Computed values

Task: estimate the DFT-PBEsol result for PtNiGeSi (P2$_1$/m).
Answer: unit cell volume 112.7 Å³ and number of formula units Z 2

Task: estimate the DFT (LDA) result for NpCuNO (P4/nmm).
Answer: unit cell volume (Z = 2) 89.15 Å³

Task: estimate the GFN1-xTB (tight binding) result for Mo$_2$SSe$_3$ (P2$_1$/m) (remark: doubtful: it relaxed to a cell whose proportions differ from the given one's by over 8%).
Answer: unit cell volume (12 atoms) 236.2 Å³

Task: estimate the DFT-PBEsol result for Sr$_2$PrSbO$_6$ (Fm$\bar{3}$m).
Answer: unit cell volume (40 atoms) 605.6 Å³

Task: estimate the DFT-PBE result for Cd$_2$BeS$_2$Se (P3m1).
Answer: unit cell volume 138.9 Å³ and number of atoms in the cell 6

Q: What does DFT-PBE give for RbZn2BO3Br2 (R32)?
A: The unit cell volume (hexagonal axes) is 658.2 Å³ and the number of atoms in the cell is 27.

Q: What does DFT-r2SCAN give for Ba$_2$ZnF$_6$ (P$\bar{3}$m1)?
A: The unit cell volume (Z = 1) is 130.5 Å³ and the volume per atom is 14.50 Å³.

Q: What does r²SCAN+rVV10 give for KBr (Pm$\bar{3}$m)?
A: The unit cell volume (2 atoms) is 60.76 Å³.

Q: What does DFT-r2SCAN give for Zr$_2$TiRu$_3$Sb$_3$ (I$\bar{4}$m2)?
A: The unit cell volume (Z = 2) is 366.8 Å³.

Task: estimate the DFT-r2SCAN result for Hf$_3$PbC$_2$ (P6$_3$/mmc).
Answer: unit cell volume 192.8 Å³ and number of formula units Z 2

Q: What does r²SCAN+rVV10 give for BaSb$_2$ (P2$_1$/m)?
A: The unit cell volume is 211.7 Å³, the number of formula units Z is 2 and the volume per atom is 35.29 Å³.

Q: What does PET-OMat-S (machine-learned potential) give for HfTa2C3 (P-3m1)?
A: The unit cell volume is 69.67 Å³ and the number of atoms in the cell is 6.

Q: What does DFT-r2SCAN give for CaHgZn (P$\bar{6}$m2)?
A: The unit cell volume (Z = 1) is 69.51 Å³ and the volume per atom is 23.17 Å³.

Task: estimate the DFT-PBEsol result for CsMgZnBO$_3$Br$_2$ (R3).
Answer: unit cell volume (hexagonal axes) 669.8 Å³ and number of atoms in the cell 27

Q: What does r²SCAN+rVV10 give for C$_{16}$H$_{14}$Cr$_2$O$_4$Se (C2/c)?
A: The unit cell volume (148 atoms) is 1563 Å³.

Q: What does DFT-PBEsol give for NiCuTe (F-43m)?
A: The unit cell volume is 193.7 Å³ and the number of atoms in the cell is 12.

Task: estimate the optB86b-vdW result for RbCuZrS3 (Cmcm).
Answer: unit cell volume 532.3 Å³ and number of atoms in the cell 24

Q: What does MACE-MPA-0 (machine-learned potential) give for Ba$_2$TaTiO$_6$ (Fm$\bar{3}$m)?
A: The unit cell volume (40 atoms) is 550.2 Å³.

Q: What does DFT (LDA) give for Hg2ZnSe2Te (I-4m2)?
A: The unit cell volume (12 atoms) is 327.0 Å³.

Task: estimate the r²SCAN+rVV10 result for NpBr$_4$F (I4/m).
Answer: unit cell volume (Z = 2) 378.5 Å³ and volume per atom 31.54 Å³

Q: What does r²SCAN+rVV10 give for Bi$_3$GaTe$_6$ (R$\bar{3}$m)?
A: The unit cell volume (hexagonal axes, 60 atoms) is 1993 Å³.

Q: What does DFT (LDA) give for WS$_3$ (Pm$\bar{3}$m)?
A: The unit cell volume (4 atoms) is 97.57 Å³ and the volume per atom is 24.39 Å³.

Q: What does r²SCAN+U give for Mn2HF3 (P2/m)?
A: The unit cell volume (Z = 2) is 148.7 Å³ and the volume per atom is 12.39 Å³.

Task: estimate the r²SCANh result for HoPt$_3$ (Pm$\bar{3}$m).
Answer: unit cell volume 67.20 Å³ and number of atoms in the cell 4